DFT results

GGA-PBEsol gives Y2Ir2Co in Immm, No. 71 (at 15 GPa) a d_max from Y to its first coordination shell of 3.425 Å and a volumetric change of -8.333 %.